Computed values

Ba3Fe2Sn7 (Cmmm)
functional: r2SCAN meta-GGA
calculated electronic band gap: 0.00 eV

PtNiTlO4 (Imma)
functional: HSE06 hybrid DFT
calculated electronic band gap: 0.00 eV

AlTlI4 (P21/c)
functional: r²SCAN+rVV10
calculated electronic band gap: 3.78 eV

Al2CuTi2 (I4mm), biaxially strained by +2% in the (001) plane, cell otherwise fixed
functional: r2SCAN meta-GGA
calculated electronic band gap: 0.00 eV

C32H28CuN4O8 (P-1)
functional: HSE06 hybrid DFT
calculated electronic band gap: 2.10 eV

PtPd2CoTe6 (R-3), P = 1 GPa
functional: r2SCAN meta-GGA
calculated electronic band gap: 0.00 eV

AlIn6As6P (R3m), biaxially strained by -3% in the (0001) plane, cell otherwise fixed
functional: HSE06 hybrid DFT
calculated electronic band gap: 0.98 eV

ordered GaP0.5Sb0.5 (P3m1)
functional: r2SCAN meta-GGA
calculated electronic band gap: 0.00 eV